crystal & space group & system & theory & remark & result & observed \\
\hline
Pt$_8$Cu$_4$Pb & I4/mmm & (110) surface plane & r2SCAN & - & work function 4.48 eV & - \\
SrCa$_3$Pd & Pmn2$_1$ & - & r2SCAN+rVV10 & - & states at the Fermi level 0.64 per eV per atom & - \\
Cd3Zn2S4Se & R3m & -0.5% uniaxial strain along [11-20] & r2SCAN & without LO-TO splitting & top optical phonon 334 cm⁻¹ & - \\
Ba$_2$BeAl$_2$Si$_3$O$_{12}$ & R3 & - & r2SCAN & - & density 3.54 g/cm³; energy above competing phases 66 meV/atom; cohesive energy 6.32 eV/atom & - \\
Y5GaAl4 & P4/mmm & (101) surface, 10.5 Å film & PBEsol & - & surface energy 1.47 J/m² & - \\
α-ZrSi & Pnma & - & r2SCAN & - & resistivity times mean free path along worst axis 33.0 ×10⁻¹⁶ Ω m² & - \\
Ca$_2$PtGe$_3$ & Fmmm & - & r2SCAN & - & reflectance (450 nm) 42 %; reflectance (550 nm) 45 %; reflectance (633 nm) 38 %; reflectance (650 nm) 37 % & - \\
SrCaCrNbO$_6$ & Pc & - & r2SCAN+U and HSE06 & - & largest longitudinal e 0.42 C/m²; largest longitudinal d 2.1 pC/N; largest shear d 2.9 pC/N; size of hydrostatic d 0.3 pC/N; largest longitudinal g 10.5 mV m/N; largest thickness coupling k2 0.3 % & - \\
Fr$_2$Sn(NH$_2$)$_6$ & P$\bar{3}$ & - & r2SCAN & - & field gradient Vzz (Fr) 14.3 ×10²¹ V/m²; field gradient's asymmetry (Fr) 0.00; field gradient Vzz (Sn) -1.55 ×10²¹ V/m²; field gradient's asymmetry (Sn) 0.00; field gradient Vzz (N) -6.65 ×10²¹ V/m²; field gradient's asymmetry (N) 0.65 & - \\
ScHfIrZn & F-43m & - & r2SCAN & - & nearest neighbours (Hf–Ir) 2.83 Å; nearest neighbours (Sc–Ir) 2.83 Å; nearest neighbours (Sc–Zn) 2.83 Å & - \\
Rb$_2$Mg(H$_2$P$_2$O$_7$)$_2$·2H$_2$O & P$\bar{1}$ & - & r2SCAN & - & volume 11.9 Å³ per atom & - \\
CaTaNbO$_6$ & P$\bar{3}$1c & - & r2SCAN & - & shear modulus 53.7 GPa; Young's modulus 139 GPa; Poisson ratio 0.30; density 5.70 g/cm³; hydrostatic bulk modulus 97.2 GPa; universal anisotropy index 1.2 & - \\
yttrium disilicide & P6/mmm & - & PET-MAD (a learned potential that was trained on r2SCAN), at its own relaxed structure and not DFT's & - & energy of formation -0.56 eV per atom & - \\
Sc$_8$GaSn$_2$ & C2/m & - & r2SCAN & - & mean Bader basin volume (Sc) 16.9 Å³; mean Bader basin volume (Ga) 38.2 Å³; mean Bader basin volume (Sn) 41.1 Å³ & - \\
c-BN(110)–Mo$_3$Ge interface & - & - & r2SCAN with HSE06 band edges & this method failed its lab check & electron barrier 3.20 eV; hole barrier 2.59 eV & - \\
K$_2$BiCu$_3$F$_{12}$ & R$\bar{3}$m & - & r2SCAN & - & site moments (Cu) 0.95 μB & - \\
Sr3Cu4Ga4 & I-43m & - & r2SCAN & - & volume 20.6 Å³ per atom & - \\
BaDy$_2$MnO$_5$ & Pnma & - & r2SCAN+U & - & density 7.81 g/cm³; energy above competing phases -2 meV/atom & - \\
Sn$_5$C & P3m1 & - & WC & - & density of states within about 0.2 eV of the Fermi level 0.302 states/eV per atom & - \\
beta1-trinickel silicide & - & Na dopant on a Si site (Na$_{Si}$), sublattice concentration 1/8 & HSE06 & - & spin polarisation near the Fermi level 38.97 %; largest spin moment on one atom 0.368 μB & - \\
PdTe2 & P-3m1 & +3% biaxial strain in the (10-10) plane & r2SCAN & - & lattice constant c 5.419 Å; density 7.663 g/cm³; mean distance to the nearest neighbour 2.710 Å; shortest distance from Pd to its first shell of neighbours 2.710 Å; longest distance from Pd to its first shell of neighbours 2.737 Å; strain normal to the (10-10) plane -1.902 % & unstrained PdTe2 (CdI2 type, P-3m1): density 8.29 g/cm³ (polycrystal); unstrained PdTe2 (merenskyite, P-3m1): a = 4.037, c = 5.132 Å \\
Ba$_2$HfTiS$_6$ & R$\bar{3}$m & - & r2SCAN + SOC & - & valence spin splitting 0.00 meV; valence spin splitting coefficient α 0.00 eV Å; conduction spin splitting 0.00 meV; conduction spin splitting coefficient α 0.00 eV Å & - \\
MnFe$_4$ & C2/m & +3.6% (001) biaxial strain & PBEsol & - & longest distance from Fe to its first shell of neighbours 2.536 Å; strain normal to the (001) plane -2.041 % & - \\
Na$_2$AlNbO$_5$ & Ima2 & - & r2SCAN & - & volume 12.1 Å³ per atom & - \\
Hf$_2$V$_2$C$_3$N & R$\bar{3}$m & - & r2SCAN & - & energy of formation -1.02 eV per atom & - \\
K$_2$IF & P4/nmm & - & r2SCAN+rVV10 & - & volume 30.1 Å³ per atom & - \\
Rb3PS4 & Pnma & - & r2SCAN+rVV10 & - & bulk modulus 21 GPa & - \\
Al0.3125In0.6875As/In0.5Al0.1875Ga0.3125As interface, strained to Al0.3125In0.6875As (001) & - & - & HSE06 + SOC & - & electron barrier from the first layer into the second -0.0849 eV; hole barrier from the first layer into the second -0.0976 eV; calculated first layer's gap 0.980 eV; calculated second layer's gap 0.798 eV & - \\
Sn$_2$GeSi$_5$ & P$\bar{4}$2m & - & PBEsol & - & lowest optical phonon at the zone centre (negative if imaginary) 66.80 cm⁻¹ & - \\
InHfTaO$_6$ & P$\bar{3}$1c & - & r2SCAN & - & bulk modulus 179 GPa & - \\
SrBi$_2$Se$_4$ & R$\bar{3}$m & - & r2SCAN+rVV10 & - & mean electron mass 0.24 electron masses & - \\
Ca2Pt3O8 & R-3m & - & r2SCAN & - & mean Bader charge (Ca) 1.62 e; mean Bader charge (Pt) 1.58 e; mean Bader charge (O) -1.00 e & - \\